r2SCAN meta-GGA run on antiperovskite Mn3PtN finished: volume scaling exponent of the magnetic moment = 0.72, K = 139 GPa
r2SCAN meta-GGA run on CaLa3Zn2 (P4/mmm, #123) finished: volume scaling exponent of the magnetic moment = -0.71, K = 29.0 GPa
r2SCAN meta-GGA run on FePd2 (I4/mmm, #139) finished: volume scaling exponent of the magnetic moment = 0.19, K = 177 GPa
r2SCAN meta-GGA run on Cu4FeSe4 (I-42m) finished: volume scaling exponent of the magnetic moment = 0.10, K = 70.5 GPa
r2SCAN meta-GGA run on Ca3Fe4Si4 (I-43m) finished: volume scaling exponent of the magnetic moment = 1.06, K = 79.9 GPa
r2SCAN meta-GGA run on La4CuZn (P4/mmm, #123) finished: volume scaling exponent of the magnetic moment = 0.62, K = 36.7 GPa
r2SCAN meta-GGA run on LaCo2GaC (Cmcm, #63) finished: volume scaling exponent of the magnetic moment = 7.04, K = 90.8 GPa
r2SCAN meta-GGA run on Nb2NiS4 (Pnnm, #58) finished: volume scaling exponent of the magnetic moment = 0.56, K = 103 GPa
r2SCAN meta-GGA run on BaSrCa2Pd (P4/mmm) finished: volume scaling exponent of the magnetic moment = 0.22, K = 22.0 GPa
r2SCAN meta-GGA run on BaVSeS2 (Amm2, #38) finished: volume scaling exponent of the magnetic moment = 0.34, K = 47.7 GPa
r2SCAN meta-GGA run on Sc7Ni2S2 (Imm2) finished: volume scaling exponent of the magnetic moment = 3.07, K = 87.6 GPa
r2SCAN meta-GGA run on Sr3In (P4/mmm, #123) finished: volume scaling exponent of the magnetic moment = -0.47, K = 17.9 GPa
r2SCAN meta-GGA run on CeRuAsO (P4/nmm, #129) finished: volume scaling exponent of the magnetic moment = 1.90, K = 85.6 GPa
r2SCAN meta-GGA run on Ca2Ir3O8 (R-3m, #166) finished: volume scaling exponent of the magnetic moment = 0.38, K = 130 GPa
r2SCAN meta-GGA run on FeIr3Al2 (P4/mmm) finished: volume scaling exponent of the magnetic moment = 0.39, K = 251 GPa
r2SCAN meta-GGA run on Y2MnFeGe2C (Cm, #8) finished: volume scaling exponent of the magnetic moment = 1.57, K = 96.3 GPa
r2SCAN meta-GGA run on IrPd2Pt6 (C2/m) finished: volume scaling exponent of the magnetic moment = 31.9, K = 250 GPa
r2SCAN meta-GGA run on Y4Zn (C2/m, #12) finished: volume scaling exponent of the magnetic moment = 0.21, K = 44.3 GPa
r2SCAN meta-GGA run on ScZrCoIr (F-43m, #216) finished: volume scaling exponent of the magnetic moment = 1.23, K = 157 GPa
r²SCAN+rVV10 run on La8ZnBi5 (I-4) finished: volume scaling exponent of the magnetic moment = 25.6, K = 46.7 GPa
r²SCAN+U run on FeMoF5 (C2/c, #15) finished: volume scaling exponent of the magnetic moment = 0.04, K = 56.8 GPa
r2SCAN meta-GGA run on Hf6Co7Al16 (Fm-3m) finished: volume scaling exponent of the magnetic moment = 3.82, K = 143 GPa
r²SCAN+rVV10 run on Ba7InBi2O2 (I4/mmm) finished: volume scaling exponent of the magnetic moment = 0.82, K = 35.6 GPa
r2SCAN meta-GGA run on Cr4AsP3 (Pmm2, #25) finished: volume scaling exponent of the magnetic moment = 0.86, K = 105 GPa
r2SCAN meta-GGA run on MnNiSn (F-43m, #216) finished: volume scaling exponent of the magnetic moment = 0.43, K = 102 GPa
r2SCAN meta-GGA run on ScZrMnSi2 (C2/m, #12) finished: volume scaling exponent of the magnetic moment = 1.29, K = 119 GPa